crystal, space group, functional, remark, result
Hf1 Ir2 Ni1, P4/mmm, r2SCAN meta-GGA, -, cell volume (4 atoms) 58.16 Å³
In2 Na10 S5 Se3, P1, vdW-DF-cx, -, cell volume (20 atoms) 496.1 Å³
Li3ScIn2O6, C2/m, r2SCAN meta-GGA, -, cell volume 255.6 Å³; number of formula units Z 2; volume per atom 10.65 Å³
S10 Sn1 Zn9, C2, r2SCAN meta-GGA, -, cell volume 810.4 Å³; number of formula units Z 2
NaZnAl2N3, Pbca, r2SCAN meta-GGA, -, cell volume 644.0 Å³; number of formula units Z 8; volume per atom 11.50 Å³
BaSrTi2S6, P-6m2, SevenNet-l3i5 (machine-learned potential), -, cell volume 228.2 Å³; number of formula units Z 1
Co3 Cu3 V2, C2/m, PET-OMat-S (machine-learned potential), -, cell volume (Z = 2) 184.5 Å³
lithium scandium tetrafluoride, R-3m, SevenNet-0 (machine-learned potential), -, cell volume (hexagonal axes) 206.3 Å³; number of atoms in the cell 18
Y3TaO7, Cmcm, r2SCAN meta-GGA, -, cell volume (Z = 4) 579.9 Å³
wurtz-stannite Cu₂MnSiSe₄, -, MACE-MPA-0 (machine-learned potential), -, cell volume (Z = 2) 355.2 Å³
Bi2OTe2, P4/nmm, rev-vdW-DF2, -, cell volume 284.8 Å³; number of atoms in the cell 10; volume per atom 28.48 Å³
Sn3Ge4Si3, Cm, r2SCAN meta-GGA, -, cell volume (20 atoms) 508.0 Å³
Co3 Ir1, I4/mmm, r2SCAN meta-GGA, -, cell volume (8 atoms) 96.32 Å³
Cd5 Se1 Te4, I-4, Stillinger-Weber (force field), -, cell volume 652.4 Å³; number of formula units Z 2
cubic Laves phase TmAl₂, -, r2SCAN meta-GGA, -, cell volume (Z = 8) 466.3 Å³; volume per atom 19.43 Å³
Ba1 O6 Sn1 Sr1 Zr1, F-43m, AM05, -, cell volume (Z = 4) 562.6 Å³
CsCl-type rubidium bromide, Pm-3m, DFT (PBE), -, cell volume (Z = 1) 73.91 Å³; volume per atom 36.96 Å³
B2 Ir3 La1, P6/mmm, DFT (PBE), -, cell volume (6 atoms) 84.22 Å³
half-Heusler MnPdSb, -, r2SCAN+rVV10, -, cell volume 235.9 Å³; number of atoms in the cell 12; volume per atom 19.66 Å³
Ag1 Au4 Ga1, Cmmm, HSE06 hybrid DFT, -, cell volume 207.7 Å³; number of formula units Z 2
I1 Sc1 Te1, P3m1, PET-OMAD-S+D3(BJ) (machine-learned potential), -, cell volume (3 atoms) 87.39 Å³; volume per atom 29.13 Å³
Br1 Cl1 Rb2, R-3m, r2SCAN+rVV10, -, cell volume (hexagonal axes) 450.1 Å³; number of atoms in the cell 12
CrPb2, P6222, DFT (PBEsol), not the ground state, cell volume (Z = 3) 221.1 Å³; volume per atom 24.56 Å³
La2 P1 Te1, P4/mmm, DFT-LDA, -, cell volume 117.5 Å³; number of atoms in the cell 4; volume per atom 29.38 Å³